optB88-vdW run on orthorhombic ordered Hf0.5Zr0.5TaN2 (Pmm2, orthorhombic) finished: volume of the conventional unit cell (8 atoms) = 90.77 Å³, volume per atom = 11.35 Å³
AM05+U run on cubic SrTiO3 (Pm-3m) finished: volume of the conventional unit cell (5 atoms) = 60.33 Å³
r2SCAN run on orthorhombic W2CoCu (Pmm2, orthorhombic) finished: volume of the conventional unit cell (Z = 1) = 52.95 Å³
rVV10 run on triclinic InBr2Cl (P1, triclinic) finished: volume of the conventional unit cell = 239.8 Å³, number of formula units Z = 2
r2SCAN run on monoclinic TiIrIn (C2/m, monoclinic) finished: volume of the conventional unit cell (Z = 4) = 225.8 Å³, volume per atom = 18.82 Å³
PET-OMat-S (machine-learned potential) run on PdPt3Si4 (P-1) finished: volume of the conventional unit cell = 244.2 Å³, number of formula units Z = 2
r2SCAN run on tetragonal Zr4C5 (I4/m, tetragonal) finished: volume of the conventional unit cell (Z = 2) = 260.2 Å³
PBEsol run on SrAuBiSe3 (P21/m) finished: volume of the conventional unit cell (12 atoms) = 304.6 Å³